According to r2SCAN, Zr3Nb2Al3 in P6_3/mcm, no. 193 has a unit cell volume of 309.4 Å³ and a number of atoms in the cell of 16. According to r2SCAN, Fe2CoIr3 in Cmmm, no. 65 has a conventional cell volume (24 atoms) of 317.3 Å³. At the rigid-ion Morse (force field) level, Sr2GeO4 in P2_1/c, no. 14 shows a unit cell volume of 435.2 Å³, a number of formula units Z of 4 and a volume per atom of 15.54 Å³. At the r2SCAN level, RuPt4 in P4/nmm, no. 129 shows a conventional cell volume of 149.3 Å³ and a number of atoms in the cell of 10. At the PBEsol level, UNi2Ge2 in I4/mmm, no. 139 (remark: not the ground state) shows a cell volume (10 atoms) of 153.8 Å³. At the r2SCAN level, ScMoB3 in Cmcm, no. 63 shows a volume of the conventional unit cell of 198.8 Å³ and a number of formula units Z of 4. According to MACE-MPA-0 (machine-learned potential), Pb3GeTeSSe2 in C2/m, no. 12 has a volume of the unit cell (32 atoms) of 919.7 Å³. According to r2SCAN, LiZrPtGa in F-43m, no. 216 has a unit cell volume of 251.0 Å³, a number of atoms in the cell of 16 and a volume per atom of 15.68 Å³. According to r2SCAN, calomel (HgCl) has a unit-cell volume of 226.2 Å³ and a number of atoms in the cell of 8. According to HISS, Ti3RePt2 in P4/mmm has a conventional cell volume of 91.26 Å³, a number of formula units Z of 1 and a volume per atom of 15.21 Å³. According to PBE, Ba4SeO3 in Pm-3m has a cell volume of 211.1 Å³ and a number of atoms in the cell of 8. At the PET-OMat-S (machine-learned potential) level, Sn4SSe2Te in Pmm2, no. 25 shows a unit cell volume of 231.5 Å³ and a number of atoms in the cell of 8. According to r2SCAN+rVV10, GaAl7As8 in P3m1, no. 156 has a unit cell volume (16 atoms) of 363.3 Å³. At the r2SCAN+rVV10 level, Ag2ZnSnTe2S2 in Fmm2 shows a volume of the unit cell (Z = 4) of 857.0 Å³. According to HSE06, TlF in Pmmn, no. 59 has a conventional cell volume (4 atoms) of 105.2 Å³. At the PBE+D3(BJ) level, Cd6SSe2Te3 in Cm shows a unit cell volume (24 atoms) of 752.5 Å³ and a volume per atom of 31.35 Å³.